Y4Pt2In5 [No. 10]
functional: DFT-r2SCAN
mean atoms-in-molecules (AIM) basin volume for Y: 16.3 Å^3
mean atoms-in-molecules (AIM) basin volume for Pt: 26.6 Å^3
mean atoms-in-molecules (AIM) basin volume for In: 30.0 Å^3

MnAl5 [No. 182]
functional: DFT-r2SCAN
mean atoms-in-molecules (AIM) basin volume for Mn: 16.4 Å^3
mean atoms-in-molecules (AIM) basin volume for Al: 14.6 Å^3

Sc3NiIn5 [P-62m]
functional: DFT-r2SCAN
mean atoms-in-molecules (AIM) basin volume for Sc: 13.2 Å^3
mean atoms-in-molecules (AIM) basin volume for Ni: 18.4 Å^3
mean atoms-in-molecules (AIM) basin volume for In: 26.5 Å^3

Sr4Pd3In [No. 25]
functional: DFT-r2SCAN
mean atoms-in-molecules (AIM) basin volume for Sr: 22.1 Å^3
mean atoms-in-molecules (AIM) basin volume for Pd: 36.5 Å^3
mean atoms-in-molecules (AIM) basin volume for In: 39.1 Å^3

FeWTe2 [No. 156]
functional: r²SCAN+rVV10
mean atoms-in-molecules (AIM) basin volume for Fe: 12.0 Å^3
mean atoms-in-molecules (AIM) basin volume for W: 16.3 Å^3
mean atoms-in-molecules (AIM) basin volume for Te: 31.6 Å^3

RuCl2F5 [P-1]
functional: r²SCAN+rVV10
mean atoms-in-molecules (AIM) basin volume for Ru: 9.7 Å^3
mean atoms-in-molecules (AIM) basin volume for Cl: 26.8 Å^3
mean atoms-in-molecules (AIM) basin volume for F: 14.6 Å^3

Ra2InNbO6 [No. 225]
functional: DFT-r2SCAN
mean atoms-in-molecules (AIM) basin volume for Ra: 24.4 Å^3
mean atoms-in-molecules (AIM) basin volume for In: 11.4 Å^3
mean atoms-in-molecules (AIM) basin volume for Nb: 8.9 Å^3
mean atoms-in-molecules (AIM) basin volume for O: 13.2 Å^3

Hg5Te4S [No. 160]
functional: r²SCAN+rVV10
mean atoms-in-molecules (AIM) basin volume for Hg: 29.1 Å^3
mean atoms-in-molecules (AIM) basin volume for Te: 38.4 Å^3
mean atoms-in-molecules (AIM) basin volume for S: 29.2 Å^3

Sr2CoMoO6 [No. 225]
functional: r²SCAN+U
mean atoms-in-molecules (AIM) basin volume for Sr: 16.1 Å^3
mean atoms-in-molecules (AIM) basin volume for Co: 8.4 Å^3
mean atoms-in-molecules (AIM) basin volume for Mo: 8.1 Å^3
mean atoms-in-molecules (AIM) basin volume for O: 12.6 Å^3

NaScAt4 [No. 10]
functional: r²SCAN+rVV10
mean atoms-in-molecules (AIM) basin volume for Na: 9.9 Å^3
mean atoms-in-molecules (AIM) basin volume for Sc: 12.3 Å^3
mean atoms-in-molecules (AIM) basin volume for At: 53.2 Å^3

Nb2VSb [No. 131]
functional: DFT-r2SCAN
mean atoms-in-molecules (AIM) basin volume for Nb: 16.5 Å^3
mean atoms-in-molecules (AIM) basin volume for V: 13.5 Å^3
mean atoms-in-molecules (AIM) basin volume for Sb: 23.4 Å^3

In(NH3)3Cl3 [No. 2]
functional: r²SCAN+rVV10
mean atoms-in-molecules (AIM) basin volume for In: 13.1 Å^3
mean atoms-in-molecules (AIM) basin volume for N: 15.3 Å^3
mean atoms-in-molecules (AIM) basin volume for H: 3.5 Å^3
mean atoms-in-molecules (AIM) basin volume for Cl: 31.5 Å^3

La3Pt2Au4 [No. 12]
functional: DFT-r2SCAN
mean atoms-in-molecules (AIM) basin volume for La: 21.0 Å^3
mean atoms-in-molecules (AIM) basin volume for Pt: 25.5 Å^3
mean atoms-in-molecules (AIM) basin volume for Au: 24.9 Å^3

MnSn3Br6Cl2 [C2/m]
functional: r²SCAN+U+rVV10
mean atoms-in-molecules (AIM) basin volume for Mn: 12.5 Å^3
mean atoms-in-molecules (AIM) basin volume for Sn: 23.2 Å^3
mean atoms-in-molecules (AIM) basin volume for Br: 37.3 Å^3
mean atoms-in-molecules (AIM) basin volume for Cl: 33.5 Å^3

BaMn3(CO3)4 [No. 155]
functional: r²SCAN+U
mean atoms-in-molecules (AIM) basin volume for Ba: 22.5 Å^3
mean atoms-in-molecules (AIM) basin volume for Mn: 10.3 Å^3
mean atoms-in-molecules (AIM) basin volume for C: 3.1 Å^3
mean atoms-in-molecules (AIM) basin volume for O: 14.2 Å^3

BaSr2F7 [No. 12]
functional: DFT-r2SCAN
mean atoms-in-molecules (AIM) basin volume for Ba: 23.4 Å^3
mean atoms-in-molecules (AIM) basin volume for Sr: 17.0 Å^3
mean atoms-in-molecules (AIM) basin volume for F: 16.2 Å^3

Mg3Ga3Sn [Cmmm]
functional: DFT-r2SCAN
mean atoms-in-molecules (AIM) basin volume for Mg: 7.0 Å^3
mean atoms-in-molecules (AIM) basin volume for Ga: 28.2 Å^3
mean atoms-in-molecules (AIM) basin volume for Sn: 37.8 Å^3

CsTlSiSeS2 [No. 12]
functional: r²SCAN+rVV10
mean atoms-in-molecules (AIM) basin volume for Cs: 37.8 Å^3
mean atoms-in-molecules (AIM) basin volume for Tl: 33.3 Å^3
mean atoms-in-molecules (AIM) basin volume for Si: 6.5 Å^3
mean atoms-in-molecules (AIM) basin volume for Se: 38.8 Å^3
mean atoms-in-molecules (AIM) basin volume for S: 33.3 Å^3

Mg2NiIn [No. 123]
functional: DFT-r2SCAN
mean atoms-in-molecules (AIM) basin volume for Mg: 6.4 Å^3
mean atoms-in-molecules (AIM) basin volume for Ni: 27.5 Å^3
mean atoms-in-molecules (AIM) basin volume for In: 31.6 Å^3

MgNi2Al9 [No. 141]
functional: DFT-r2SCAN
mean atoms-in-molecules (AIM) basin volume for Mg: 8.0 Å^3
mean atoms-in-molecules (AIM) basin volume for Ni: 25.4 Å^3
mean atoms-in-molecules (AIM) basin volume for Al: 14.3 Å^3

NZP-type sodium zirconium arsenate
functional: DFT-r2SCAN
mean atoms-in-molecules (AIM) basin volume for Na: 9.8 Å^3
mean atoms-in-molecules (AIM) basin volume for Zr: 10.1 Å^3
mean atoms-in-molecules (AIM) basin volume for As: 7.8 Å^3
mean atoms-in-molecules (AIM) basin volume for O: 17.9 Å^3

ScNbW4 [No. 216]
functional: DFT-r2SCAN
mean atoms-in-molecules (AIM) basin volume for Sc: 10.5 Å^3
mean atoms-in-molecules (AIM) basin volume for Nb: 16.4 Å^3
mean atoms-in-molecules (AIM) basin volume for W: 20.0 Å^3

FeSb2F12 [P-1]
functional: r²SCAN+U+rVV10
mean atoms-in-molecules (AIM) basin volume for Fe: 9.5 Å^3
mean atoms-in-molecules (AIM) basin volume for Sb: 8.3 Å^3
mean atoms-in-molecules (AIM) basin volume for F: 14.1 Å^3

Mg3Ir3Si8 [No. 216]
functional: DFT-r2SCAN
mean atoms-in-molecules (AIM) basin volume for Mg: 7.1 Å^3
mean atoms-in-molecules (AIM) basin volume for Ir: 25.9 Å^3
mean atoms-in-molecules (AIM) basin volume for Si: 15.6 Å^3

PbHgNpCl6 [No. 163]
functional: r²SCAN+rVV10
mean atoms-in-molecules (AIM) basin volume for Pb: 25.0 Å^3
mean atoms-in-molecules (AIM) basin volume for Hg: 43.3 Å^3
mean atoms-in-molecules (AIM) basin volume for Np: 18.7 Å^3
mean atoms-in-molecules (AIM) basin volume for Cl: 34.7 Å^3

Ru2AuAl3 [No. 65]
functional: DFT-r2SCAN
mean atoms-in-molecules (AIM) basin volume for Ru: 22.5 Å^3
mean atoms-in-molecules (AIM) basin volume for Au: 22.5 Å^3
mean atoms-in-molecules (AIM) basin volume for Al: 5.2 Å^3

BiMgAtO6 [No. 149]
functional: DFT-r2SCAN
mean atoms-in-molecules (AIM) basin volume for Bi: 17.8 Å^3
mean atoms-in-molecules (AIM) basin volume for Mg: 4.6 Å^3
mean atoms-in-molecules (AIM) basin volume for At: 11.4 Å^3
mean atoms-in-molecules (AIM) basin volume for O: 14.8 Å^3

Mg2Ni3Ir [No. 166]
functional: DFT-r2SCAN
mean atoms-in-molecules (AIM) basin volume for Mg: 5.6 Å^3
mean atoms-in-molecules (AIM) basin volume for Ni: 15.1 Å^3
mean atoms-in-molecules (AIM) basin volume for Ir: 25.1 Å^3

Sr3PuRe2N8 [P-3m1]
functional: DFT-r2SCAN
mean atoms-in-molecules (AIM) basin volume for Sr: 18.3 Å^3
mean atoms-in-molecules (AIM) basin volume for Pu: 16.0 Å^3
mean atoms-in-molecules (AIM) basin volume for Re: 12.6 Å^3
mean atoms-in-molecules (AIM) basin volume for N: 16.9 Å^3

BiCrBO5 [No. 15]
functional: r²SCAN+U
mean atoms-in-molecules (AIM) basin volume for Bi: 15.9 Å^3
mean atoms-in-molecules (AIM) basin volume for Cr: 6.9 Å^3
mean atoms-in-molecules (AIM) basin volume for B: 1.3 Å^3
mean atoms-in-molecules (AIM) basin volume for O: 11.7 Å^3

La2HfO5 [No. 63]
functional: DFT-r2SCAN
mean atoms-in-molecules (AIM) basin volume for La: 20.8 Å^3
mean atoms-in-molecules (AIM) basin volume for Hf: 10.7 Å^3
mean atoms-in-molecules (AIM) basin volume for O: 17.4 Å^3

TmAuIn [P-62m]
functional: DFT-r2SCAN
mean atoms-in-molecules (AIM) basin volume for Tm: 16.1 Å^3
mean atoms-in-molecules (AIM) basin volume for Au: 27.7 Å^3
mean atoms-in-molecules (AIM) basin volume for In: 22.1 Å^3